Q: What does HSE06 hybrid DFT give for AcO6PdTe (space group P-31c)?
A: The largest unsigned sphere-projected magnetic moment among palladium sites is 0.58 μB.

Q: What does r2SCAN+rVV10 give for Br2CdSSn (space group Cmcm)?
A: The m_h* along c is 1.5 m₀, the hole effective mass along the a axis is 1.9 m₀ and the effective mass of holes in the b direction is 2.5 m₀.

Q: What does r2SCAN meta-GGA give for AuHfNi2Zn3Zr2 (space group Amm2)?
A: The zirconium electric field gradient (V_zz) is 2.72 ×10²¹ V/m² and the EFG asymmetry (Zr) is 0.26.

Task: estimate the r2SCAN+rVV10 result for AgF2IO2 (space group Cmcm).
Answer: oxygen electric field gradient (V_zz) 15.8 ×10²¹ V/m², EFG asymmetry (O) 0.16, magnitude of e²qQ/h at the O site 9.79 MHz, max. NQR freq. (O) 2.92 MHz, fluorine electric field gradient (V_zz) 14.1 ×10²¹ V/m² and EFG asymmetry (F) 0.20

Task: estimate the r2SCAN+rVV10 with HSE06 band edges result for magnesium replacing bismuth in BiIO4 (space group Pca21) (host decomposition products as atomic reservoirs).
Answer: defect formation energy at the valence band maximum (q = -1) 3.14 eV

Q: What does r2SCAN meta-GGA give for AuBa2Sn (space group P4/mmm)?
A: The average volume per atom is 34.7 Å³/atom.

Q: What does HSE06 hybrid DFT give for Cl5FeI (space group C2/c)?
A: The calculated min. direct gap is 1.53 eV and the calculated band gap with SOC is 0.84 eV.

Q: What does r2SCAN+rVV10 give for Ba2AlSbTe5 (space group Cmc21)?
A: The distance to the convex hull is 20 meV per atom, the cohesive energy (E_coh) is 3.77 eV per atom, the crystallographic density D_x is 5.52 g/cm^3 and the ΔH_f (incl. SOC) is -1.144 eV per atom.

Task: estimate the r2SCAN+rVV10 result for TlIn2I3 (space group P21/m).
Answer: ΔE_f -0.59 eV per atom

Task: estimate the HSE06 hybrid DFT result for C4MoSi2Zr (space group P3m1) (P3m1 chemical order, 10% hetero-pairs).
Answer: calculated band gap 0.00 eV

Q: What does r2SCAN meta-GGA give for AgBa2BiO6 (space group C2/m)?
A: The nearest-neighbour Ag–O distance is 2.02 Å, the nearest-neighbour Bi–O distance is 2.03 Å and the nearest-neighbour Ba–O distance is 2.70 Å.

Task: estimate the r2SCAN meta-GGA result for alpha-CeAl3 (space group P63/mmc).
Answer: real part of the dielectric constant at a wavelength of 633 nm -4.0 and imaginary part of the relative permittivity at 633 nm 24

Q: What does r2SCAN meta-GGA give for Ta2Rh3Pt3 (space group Pmmm)?
A: The ⟨V_Bader⟩(Ta) is 12.0 Å^3, the ⟨V_Bader⟩(Rh) is 14.9 Å^3 and the ⟨V_Bader⟩(Pt) is 17.1 Å^3.

Q: What does r2SCAN+rVV10 give for V3B4(001) grown on Tb(10-10)?
A: The work of separation per unit area is 3.45 J/m2, the closest atomic contact across the interface is 2.71 Å and the work function of V3B4 minus that of Tb is 0.719 eV.

Task: estimate the r2SCAN meta-GGA result for Ag4CaSr3 (space group Pm).
Answer: ΔE_f -0.29 eV per atom

Q: What does GGA-PBEsol give for a neutral vacancy on the silver sublattice (next to 2 O) in Ag2In2O3S (space group Pm) (32-atom supercell, referenced to the pure elements)?
A: The energy of formation is 0.55 eV.